Computed values

Task: estimate the HISS result for Ga substituting for In in Pt7In in Fm-3m (1 in 8).
Answer: density of states within about 0.4 eV of the Fermi level 0.853 states/eV per atom

Q: What does LDA give for CrAlSe3 in Cmc21?
A: The largest spin moment on one atom is 2.774 μB.

Q: What does r²SCAN give for SnYb2 in #194?
A: The plasma frequency is 1.55 eV, the rms Fermi velocity is 2.09 ×10⁵ m/s, the resistivity times mean free path is 56.1 ×10⁻¹⁶ Ω m², the lowest plasma frequency is 1.55 eV, the highest plasma frequency is 1.56 eV and the resistivity times mean free path along best axis is 48.2 ×10⁻¹⁶ Ω m².

Q: What does r²SCAN+U give for Ni4ZnCu3O12 in #204?
A: The reflectance (450 nm) is 34 %, the reflectance (550 nm) is 29 %, the reflectance (633 nm) is 33 % and the reflectance (650 nm) is 34 %.

Q: What does DD-RSH-CAM give for a Si antisite on the Mg site (Si_Mg) in olivine-type Mg2SiS4 in #62 (Wyckoff position 4a (0, 0, 0))?
A: The transition level above valence band (+2/+1) is 2.13 eV, the transition level below conduction band (+2/+1) is 2.66 eV, the transition level above valence band (+1/0) is 2.29 eV, the transition level below conduction band (+1/0) is 2.50 eV, the transition level above valence band (0/-2) is 4.62 eV and the transition level below conduction band (0/-2) is 0.17 eV.

Q: What does r²SCAN+rVV10 give for Co2Si(001) on top of BaO(100)?
A: The shortest distance across is 1.79 Å and the interface dipole is 2.42 eV.

Task: estimate the mBJ result for GaAlZn2Ag2Te6 in #1 (remark: doubtful).
Answer: hole mass (harmonic mean over directions) 0.730 m_e

Q: What does r²SCAN+rVV10 give for a nanosheet of Ta2FeS6 in #12 (1L nanosheet)?
A: The density of states within about 0.2 eV of the Fermi level is 0.159 states/eV per atom, the spin polarisation near the Fermi level is -14.54 % and the largest spin moment on one atom is 2.506 μB.

Q: What does HISS+SOC give for a (100)-oriented surface of MgBa2B2S6 in #12 (9.9 Å thick layer) (remark: doubtful: it includes the strain energy of another functional's geometry)?
A: The surface energy is 0.43 J/m2.

Task: estimate the r²SCAN result for a C-for-Ga substitution complexed with an As-for-N substitution (C_Ga–As_N) in wurtzite gallium mononitride (remark: As_N–C_Ga(+1) can rearrange into a lower defect; As_N–C_Ga can rearrange into a lower defect).
Answer: binding energy (positive if they attract) (As_N(0) + C_Ga(+1) → As_N–C_Ga(+1)) 1.66 eV

Task: estimate the r²SCAN + SOC result for ThFeH6 in R-3m.
Answer: r2SCAN gap with the coupling 1.86 eV

Task: estimate the r²SCAN+U result for NpMnCsCl6 in #74.
Answer: volume 36.0 Å³/atom